## Ag4Cu5O10 in P2/m
DFT (r2SCAN) results
unit cell volume: 238.8 Å³
number of formula units Z: 1

## SrHfP2 in R-3m
DFT (r2SCAN) results
unit cell volume (hexagonal axes, Z = 3): 272.8 Å³

## Mn3Nb6O11 in P-3m1
r2SCAN+U results
unit cell volume (Z = 1): 245.2 Å³

## TaNi2Al5 in I4/mmm
PET-OMat-S (machine-learned potential) results
unit cell volume: 224.5 Å³
number of formula units Z: 2
volume per atom: 14.03 Å³

## WC-type NbN in P-6m2
PET-MAD-S 1.6 (machine-learned potential) results
unit cell volume: 21.92 Å³
number of atoms in the cell: 2
volume per atom: 10.96 Å³

## In3Al2NP4 in R3m
DFT (PBEsol) results
unit cell volume (hexagonal axes): 635.5 Å³
number of atoms in the cell: 30
volume per atom: 21.18 Å³

## BeIn6Te4 in P63mc
DFT (r2SCAN) results
unit cell volume: 742.3 Å³
number of formula units Z: 2

## Sc5Co in C2/m
DFT (r2SCAN) results
unit cell volume (Z = 2): 262.4 Å³
volume per atom: 21.87 Å³

## NdO in Fm-3m
DFT (r2SCAN) results
unit cell volume: 127.0 Å³
number of formula units Z: 4

## CsCuTiSe3 in Cmcm
DFT (r2SCAN) results
unit cell volume: 609.8 Å³
number of formula units Z: 4

## Rb2ZnFe2Te4 in Ibam
r2SCAN+rVV10 results
unit cell volume (Z = 4): 1110 Å³

## CaCu4P2 in R-3m
PET-OMAD-S (machine-learned potential) results
unit cell volume (hexagonal axes): 300.2 Å³
number of atoms in the cell: 21

## Co4Cr2O9 in P-3c1
DFT (r2SCAN) results
unit cell volume (30 atoms): 265.2 Å³

## Ta2W2C3 in R-3m
DFT (r2SCAN) results
unit cell volume (hexagonal axes, 21 atoms): 247.0 Å³

## Cd3In2GeO8 in Cm
MACE-MPA-0 (machine-learned potential) results
unit cell volume (28 atoms): 397.3 Å³
volume per atom: 14.19 Å³

## In4As2NP in Cm
hybrid DFT (HSE06) results
unit cell volume (16 atoms): 384.8 Å³
volume per atom: 24.05 Å³